CrCmTeO$_6$ (No. 163) by r²SCAN+U => E$_{hull}$ 0.0 meV atom⁻¹, density 7.47 g/cm^3, total magnetization 4 μB per formula unit, spin-orbit-corrected formation energy per atom -2.303 eV atom⁻¹
RbKSnBr$_4$ (No. 107) by r²SCAN+rVV10 => E$_{hull}$ 87 meV atom⁻¹, E$_{coh}$ per atom 3.02 eV atom⁻¹, density 3.39 g/cm^3, spin-orbit-corrected formation energy per atom -1.426 eV atom⁻¹
CaNbF$_6$ (No. 5) by r2SCAN => E$_{hull}$ 35 meV atom⁻¹, E$_{coh}$ per atom 5.34 eV atom⁻¹, density 3.30 g/cm^3
Ra$_2$UO$_2$(PO$_4$)$_2$ (No. 12) by r2SCAN => E$_{hull}$ 0.0 meV atom⁻¹, E$_{coh}$ per atom 5.98 eV atom⁻¹, density 6.09 g/cm^3, spin-orbit-corrected formation energy per atom -3.085 eV atom⁻¹
CuCoF$_5$ (No. 71) by r²SCAN+U => E$_{hull}$ 96 meV atom⁻¹, density 3.97 g/cm^3
Hf2RuPdSb2 (I-42d) by r2SCAN => E$_{hull}$ 0.0 meV atom⁻¹, E$_{coh}$ per atom 5.52 eV atom⁻¹, density 10.74 g/cm^3, spin-orbit-corrected formation energy per atom -0.818 eV atom⁻¹
RaAg6F12 (R-3m) by r2SCAN => E$_{hull}$ 10 meV atom⁻¹, E$_{coh}$ per atom 3.26 eV atom⁻¹, density 6.49 g/cm^3, spin-orbit-corrected formation energy per atom -1.724 eV atom⁻¹
K$_2$LiInAs$_2$ (No. 64) by r²SCAN+rVV10 => E$_{hull}$ 0.0 meV atom⁻¹, E$_{coh}$ per atom 2.76 eV atom⁻¹, density 3.68 g/cm^3
Sm$_2$(CN$_2$)NCl (No. 65) by r2SCAN (remark: 4f levels left out) => E$_{hull}$ 0.0 meV atom⁻¹, density 5.58 g/cm^3
Sc2Te3 (C2/c) by r²SCAN+rVV10 => E$_{hull}$ 40 meV atom⁻¹, E$_{coh}$ per atom 4.59 eV atom⁻¹, density 5.28 g/cm^3, spin-orbit-corrected formation energy per atom -1.394 eV atom⁻¹ [experiment: Sc2Te3 (phase not stated): cohesive energy = 4.38 eV per atom (heats of formation), density = 5.29 g/cm³]
Cs$_4$ZnGe$_2$O$_7$ (No. 2) by r2SCAN => E$_{hull}$ 50 meV atom⁻¹, E$_{coh}$ per atom 4.08 eV atom⁻¹, density 4.55 g/cm^3
Mg$_{30}$CdZnO$_{32}$ (No. 123) by r2SCAN => E$_{hull}$ 17 meV atom⁻¹, E$_{coh}$ per atom 5.12 eV atom⁻¹, density 3.90 g/cm^3